First-principles data

| crystal | space group | theory | heat capacity at constant volume (50 K) [J/(mol K)] | heat capacity at constant volume (100 K) [J/(mol K)] | heat capacity at constant volume (200 K) [J/(mol K)] | heat capacity at constant volume (298 K) [J/(mol K)] | heat capacity at constant volume (600 K) [J/(mol K)] | heat capacity at constant volume (1000 K) [J/(mol K)] | lab value |
|---|---|---|---|---|---|---|---|---|---|
| Zr5AlSb3 (zirconium aluminum antimonide) | P63/mcm | DFT (r2SCAN) | 62.1 | 143.1 | 196.2 | 210.6 | 221.4 | 223.2 | - |
| beta-SnB4O7 | - | DFT (r2SCAN) | 17 | 44 | 103 | 155 | 241 | 275 | - |
| LaAuSb (lanthanum gold antimonide) | P63/mmc | r2SCAN+rVV10 | 40.8 | 62.4 | 71.4 | 73.2 | 74.4 | 74.7 | - |
| Ba3Si6O9N4 | P3 | DFT (r2SCAN) | 66 | 150 | 275 | 356 | 475 | 519 | - |
| GaTi4N3 (gallium titanium nitride) | P63/mmc | DFT (r2SCAN) | 13.6 | 52.8 | 116.8 | 151.2 | 184.8 | 194.4 | - |
| NiInCr4Se8 (nickel indium chromium selenide) | F-43m | DFT (r2SCAN) | 92 | 213 | 302 | 328 | 343 | 347 | - |
| rock-salt HoSe | Fm-3m | DFT (r2SCAN) | 22.2 | 37.6 | 46.2 | 48.2 | 49.4 | 49.8 | - |
| YCu7O12 (yttrium copper oxide) | Im-3 | DFT (r2SCAN) | 34 | 132 | 290 | 376 | 462 | 484 | - |
| Sc6TeO12 | R-3 | DFT (r2SCAN) | 28 | 114 | 268 | 352 | 437 | 460 | - |
| CrRhBr6 (chromium rhodium bromide) | C2 | r2SCAN+U+rVV10 | 70.4 | 134.4 | 177.6 | 188.8 | 196.8 | 198.4 | - |
| BaNi12B6 (barium nickel boride) | R-3m | DFT (r2SCAN) | 55 | 180 | 325 | 390 | 448 | 466 | - |
| B-V2O5 | C2/c | DFT (r2SCAN) | 9.1 | 39.2 | 93.1 | 123.2 | 157.5 | 168.0 | V2O5 (Pmmn): heat capacity = 31 cal/(mol K) (298 K) |
| SrGaSbO | P63mc | DFT (r2SCAN) | 30.8 | 59.6 | 82.8 | 90.8 | 97.2 | 98.8 | - |
| Ba2SiO4 | P21/m | DFT (r2SCAN) | 38.5 | 74.9 | 112.0 | 133.0 | 159.6 | 168.7 | Ba2SiO4 (Pnma): heat capacity = 134.9 J/(mol K) (298 K) |
| Cu2HgSnTe2S2 | Fmm2 | r2SCAN+rVV10 | 83.2 | 140.0 | 179.2 | 189.6 | 196.8 | 198.4 | - |
| Li6GeBr8 | Fm-3m | DFT (r2SCAN) | 160 | 276 | 342 | 358 | 370 | 372 | - |
| Y3ScS6 (yttrium scandium sulfide) | R-3 | DFT (r2SCAN) | 52 | 133 | 206 | 228 | 244 | 247 | - |
| SnNbMoO6 (tin niobium molybdenum oxide) | P42nm | r2SCAN+U | 18.0 | 62.1 | 131.4 | 168.3 | 207.0 | 217.8 | - |
| LaNb(PO4)2(SO4) | Cc | DFT (r2SCAN) | 60 | 129 | 219 | 277 | 366 | 400 | - |
| Tl2MnHf2Se6 (thallium manganese hafnium selenide) | C2/m | r2SCAN+rVV10 | 132 | 214 | 256 | 266 | 272 | 274 | - |
| BaCaMn2O5 (barium calcium manganese oxide) | P4/mmm | r2SCAN+U | 22.5 | 74.7 | 148.5 | 181.8 | 211.5 | 219.6 | - |
| Ti2Ni2GaSb | I-42d | DFT (r2SCAN) | 23.4 | 76.8 | 123.6 | 136.8 | 146.4 | 148.2 | - |
| Li6ZnO4 | P42/nmc | DFT (r2SCAN) | 11 | 52 | 144 | 197 | 251 | 265 | - |
| LaO2 (lanthanum oxide) | P-1 | DFT (r2SCAN) | 14.1 | 33.3 | 54.9 | 63.3 | 71.1 | 73.2 | - |